Simulation summary

Compound & Space group & Method & Result \\
\hline
Ga5Si & P-62m & HSE06 & volume of the conventional unit cell (6 atoms) 106.8 Å³; volume per atom 17.80 Å³ \\
InSc2Mg & Pmmm & PBEsol & unit cell volume (Z = 1) 87.95 Å³ \\
AgAs2 & Pca2_1 & HSE06 & cell volume V 562.3 Å³; number of atoms in the cell 24 \\
As5Se8 & F-43m & r²SCAN & unit cell volume (Z = 4) 1372 Å³; volume per atom 26.39 Å³ \\
Cs4CuGe2O7 & P-1 & r²SCAN & unit cell volume 308.7 Å³; number of formula units Z 1 \\
MoGeBi & P4/nmm & r²SCAN+rVV10 & cell volume 124.9 Å³; number of atoms in the cell 6 \\
GaCd2AgTe4 & I-42m & optPBE-vdW & volume of the conventional unit cell (Z = 2) 549.1 Å³; volume per atom 34.32 Å³ \\
Cs2I3BrF2 & I4mm & LDA & volume of the conventional unit cell (16 atoms) 547.3 Å³; volume per atom 34.21 Å³ \\